Simulation summary

- Sr₂Nd₄Y₂Bi₄O₆Te (I4mm): r2SCAN polarization-dependent reflectance difference (633 nm) 29 points, CIELAB a* − b* 44